Task: estimate the DFT-r2SCAN result for CrNi9Cu2 (P4/mmm).
Answer: energy above the convex hull 41 meV/atom, cohesion energy 4.39 eV atom⁻¹, electronic DOS g(EF) 0.72 per eV per atom, bare linear specific-heat coefficient γb 20.5 mJ/(mol K²) and calculated density 9.09 g/cm³

Q: What does PBEsol+DMFT give for TaNiB (Cmcm)?
A: The Sommerfeld coefficient γ is 3.051 mJ/(mol K²).

Task: estimate the r²SCAN+rVV10 result for Ba₂CeUAs₄ (P2/m).
Answer: energy above the convex hull 0.0 meV/atom, cohesion energy 4.76 eV atom⁻¹, electronic DOS g(EF) 0.81 per eV per atom, bare linear specific-heat coefficient γb 15.20 mJ/(mol K²), calculated density 6.48 g/cm³ and energy of formation including the spin-orbit interaction -1.389 eV atom⁻¹

Q: What does DFT-r2SCAN give for LaNi2GeP (P4/nmm)?
A: The energy above the convex hull is 0.0 meV/atom, the cohesion energy is 5.02 eV atom⁻¹, the electronic DOS g(EF) is 0.48 per eV per atom, the bare linear specific-heat coefficient γb is 5.65 mJ/(mol K²) and the calculated density is 7.46 g/cm³.

Q: What does DFT-r2SCAN give for LiYSiO₄ (P2₁/c)?
A: The molar heat capacity at constant volume at 50 K is 11.2 J/(mol K), the molar heat capacity at constant volume at 100 K is 40.6 J/(mol K), the molar heat capacity at constant volume at 200 K is 91.0 J/(mol K), the molar heat capacity at constant volume at 298 K is 120.4 J/(mol K), the molar heat capacity at constant volume at 600 K is 155.4 J/(mol K) and the molar heat capacity at constant volume at 1000 K is 167.3 J/(mol K).

Task: estimate the DFT-r2SCAN result for Ca₆HfO₈ (Fm-3m).
Answer: phonon entropy at 50 K 10 J/(mol K), phonon entropy at 100 K 58 J/(mol K), phonon entropy at 200 K 186 J/(mol K), phonon entropy at 298 K 298 J/(mol K), phonon entropy at 600 K 532 J/(mol K) and phonon entropy at 1000 K 717 J/(mol K)

Q: What does DFT-r2SCAN give for BaSbAsO₆ (P312)?
A: The molar heat capacity at constant volume at 50 K is 30.6 J/(mol K), the molar heat capacity at constant volume at 100 K is 66.6 J/(mol K), the molar heat capacity at constant volume at 200 K is 126.0 J/(mol K), the molar heat capacity at constant volume at 298 K is 163.8 J/(mol K), the molar heat capacity at constant volume at 600 K is 205.2 J/(mol K) and the molar heat capacity at constant volume at 1000 K is 216.9 J/(mol K).

Task: estimate the r²SCAN+rVV10 result for HgC₄N₃H₅Cl₂ (P2₁/m).
Answer: molar heat capacity at constant volume at 50 K 60 J/(mol K), molar heat capacity at constant volume at 100 K 102 J/(mol K), molar heat capacity at constant volume at 200 K 146 J/(mol K), molar heat capacity at constant volume at 298 K 180 J/(mol K), molar heat capacity at constant volume at 600 K 256 J/(mol K) and molar heat capacity at constant volume at 1000 K 306 J/(mol K)

Task: estimate the DFT-r2SCAN result for CaPd₆Pt₆ (Immm).
Answer: energy above the convex hull 44 meV/atom, cohesion energy 4.91 eV atom⁻¹, electronic DOS g(EF) 1.08 per eV per atom, bare linear specific-heat coefficient γb 33.0 mJ/(mol K²), calculated density 14.21 g/cm³ and energy of formation including the spin-orbit interaction -0.236 eV atom⁻¹

Q: What does DFT-r2SCAN give for AgGa5Se8 (C2)?
A: The phonon entropy at 50 K is 77 J/(mol K), the phonon entropy at 100 K is 200 J/(mol K), the phonon entropy at 200 K is 392 J/(mol K), the phonon entropy at 298 K is 521 J/(mol K), the phonon entropy at 600 K is 757 J/(mol K) and the phonon entropy at 1000 K is 934 J/(mol K).

Task: estimate the DFT-r2SCAN result for MnRh₅Ir₂ (I4/mmm).
Answer: energy above the convex hull 14 meV/atom, cohesion energy 5.70 eV atom⁻¹, electronic DOS g(EF) 0.91 per eV per atom, bare linear specific-heat coefficient γb 17.12 mJ/(mol K²), calculated density 14.27 g/cm³ and energy of formation including the spin-orbit interaction -0.126 eV atom⁻¹

Q: What does DFT-r2SCAN give for MgHf₂S₄ (C2/m)?
A: The energy above the convex hull is 62 meV/atom, the cohesion energy is 5.43 eV atom⁻¹, the electronic DOS g(EF) is 0.36 per eV per atom, the bare linear specific-heat coefficient γb is 5.88 mJ/(mol K²), the calculated density is 6.14 g/cm³ and the energy of formation including the spin-orbit interaction is -1.675 eV atom⁻¹.

Q: What does PBEsol+DMFT give for TiCoSi (P-62m) (-1.2% uniaxial strain along [11-20])?
A: The Sommerfeld coefficient γ is 7.305 mJ/(mol K²).

Q: What does DFT-r2SCAN give for Sc₃Ni₇Al₂ (R-3m)?
A: The energy above the convex hull is 33 meV/atom, the cohesion energy is 4.85 eV atom⁻¹, the electronic DOS g(EF) is 0.73 per eV per atom, the bare linear specific-heat coefficient γb is 20.8 mJ/(mol K²) and the calculated density is 6.11 g/cm³.

Task: estimate the DFT-PBEsol result for Sc₂Y (I4/mmm).
Answer: lowest q = 0 optical phonon frequency ν_opt (minus sign if imaginary) 123.2 cm-1, directionally averaged linear coefficient of thermal expansion (CTE) at 300 K 10.85 ppm/K, Grüneisen parameter at 300 K 0.988, Cp(300 K) 76.53 J/(mol K) and S(298.15 K) 117.33 J/(mol K)

Task: estimate the PBEsol+DMFT result for TaMoAs₂ (Imm2) (+2% equibiaxial strain in (100)).
Answer: Sommerfeld coefficient γ 3.764 mJ/(mol K²)

Q: What does r²SCAN+U give for BaMn₂O₄ (P2₁/m)?
A: The phonon entropy at 50 K is 11.9 J/(mol K), the phonon entropy at 100 K is 39.9 J/(mol K), the phonon entropy at 200 K is 99.4 J/(mol K), the phonon entropy at 298 K is 149.8 J/(mol K), the phonon entropy at 600 K is 257.6 J/(mol K) and the phonon entropy at 1000 K is 343.0 J/(mol K).

Experimentally, Na2W2O7 (Cmce) has a standard entropy of 60.8 cal/(mol K) (298 K).
Task: estimate the r²SCAN, harmonic result for Na₂W₂O₇ (Ima2).
Answer: band-edge frequency ratio f_upper/f_lower of the first phononic bandgap calculated with r2SCAN (1 if no gap exists) 1.29, vibrational zero-point energy at the r²SCAN level 65.8 meV/atom and r2SCAN vibrational entropy at 298 K 246 J/(mol K)

Q: What does r²SCAN, quasi-harmonic to first order, at constant pressure, with the electrons' part, if any give for Mg₃MoO₆ (R3)?
A: The CP (r²SCAN, T = 300 K) is 187 J/(mol K).

Q: What does PBEsol+DMFT give for MoVS₄ (R3m)?
A: The Sommerfeld coefficient γ is 11.118 mJ/(mol K²).

Q: What does r²SCAN, harmonic give for SnGe2Si (I-42d)?
A: The r2SCAN vibrational entropy at 298 K is 123.6 J/(mol K), the highest zone-centre mode frequency from r²SCAN, neglecting LO–TO splitting is 391 cm-1, the largest imaginary phonon frequency (r2SCAN, given as negative, 0 if none) is 0 cm-1, the lowest zone-centre optical mode frequency calculated with r2SCAN (negative if imaginary) is 72 cm-1, the phonon DOS centroid (r2SCAN) is 206 cm-1 and the vibrational zero-point energy at the r²SCAN level is 38.3 meV/atom.

Task: estimate the r²SCAN+rVV10 result for amorphous Ge50Ta50 oxide (remark: a learned potential made the glass).
Answer: vibrational entropy at 300 K 2.37 k_B per atom and zero-point energy (ZPE) 75.6 meV/atom

Task: estimate the r²SCAN+rVV10 result for a-Se₆₀Ge₂₅Ga₁₅ (remark: a learned potential made the glass).
Answer: vibrational entropy at 300 K 4.70 k_B per atom and zero-point energy (ZPE) 27.8 meV/atom

Task: estimate the r²SCAN+rVV10 result for RbLaS₂ (R-3m).
Answer: molar heat capacity at constant volume at 50 K 36.4 J/(mol K), molar heat capacity at constant volume at 100 K 68.8 J/(mol K), molar heat capacity at constant volume at 200 K 89.6 J/(mol K), molar heat capacity at constant volume at 298 K 94.8 J/(mol K), molar heat capacity at constant volume at 600 K 98.4 J/(mol K) and molar heat capacity at constant volume at 1000 K 99.2 J/(mol K)

Task: estimate the DFT-r2SCAN result for V₃Ir₂Pt (P4/mmm).
Answer: energy above the convex hull 46 meV/atom, cohesion energy 6.24 eV atom⁻¹, electronic DOS g(EF) 0.87 per eV per atom, bare linear specific-heat coefficient γb 12.30 mJ/(mol K²), calculated density 14.65 g/cm³ and energy of formation including the spin-orbit interaction -0.582 eV atom⁻¹

Q: What does PBEsol+DMFT give for VPd (Pmma)?
A: The Sommerfeld coefficient γ is 8.960 mJ/(mol K²).

Q: What does DFT-r2SCAN give for Zr₂NiGeSi (C2/m)?
A: The energy above the convex hull is 0.0 meV/atom, the cohesion energy is 5.83 eV atom⁻¹, the electronic DOS g(EF) is 0.64 per eV per atom, the bare linear specific-heat coefficient γb is 7.55 mJ/(mol K²) and the calculated density is 6.93 g/cm³.

Experimentally, AuCu (phase not stated) has a heat capacity of 11.9 cal/(mol K) (298.15 K) and a standard entropy of 19.1 cal/(mol K) (298.15 K). Experimentally, AuCu (ordered, face-centred tetragonal, P4/mmm) has a linear thermal expansion coefficient of 13.3 10⁻⁶/K (293 K).
Task: estimate the DFT-r2SCAN result for AuCu (Pmmn).
Answer: lowest q = 0 optical phonon frequency ν_opt (minus sign if imaginary) 65.27 cm-1, directionally averaged linear coefficient of thermal expansion (CTE) at 300 K 15.47 ppm/K, Grüneisen parameter at 300 K 2.472, Cp(300 K) 50.32 J/(mol K) and S(298.15 K) 83.04 J/(mol K)

Task: estimate the DFT-r2SCAN result for BaPd₅In₂ (Immm).
Answer: energy above the convex hull 103 meV/atom, cohesion energy 3.94 eV atom⁻¹, electronic DOS g(EF) 0.33 per eV per atom, bare linear specific-heat coefficient γb 6.16 mJ/(mol K²) and calculated density 9.03 g/cm³

Q: What does DFT-r2SCAN give for LaMg₅Cu₂ (Immm)?
A: The energy above the convex hull is 25 meV/atom, the cohesion energy is 2.64 eV atom⁻¹, the electronic DOS g(EF) is 0.56 per eV per atom, the bare linear specific-heat coefficient γb is 10.64 mJ/(mol K²) and the calculated density is 3.70 g/cm³.

Task: estimate the PBEsol+DMFT result for HfZrIr₂Co₂In₂ (P-4m2) (-2.4% equibiaxial strain in (001)).
Answer: Sommerfeld coefficient γ 35.976 mJ/(mol K²)

Experimentally, Na2SO4 (Cmcm) has a standard entropy of 153.3 J/(mol K) (III).
Q: What does DFT-r2SCAN give for Na₂SO₄-III?
A: The phonon entropy at 50 K is 14.0 J/(mol K), the phonon entropy at 100 K is 47.6 J/(mol K), the phonon entropy at 200 K is 106.4 J/(mol K), the phonon entropy at 298 K is 151.2 J/(mol K), the phonon entropy at 600 K is 248.5 J/(mol K) and the phonon entropy at 1000 K is 330.4 J/(mol K).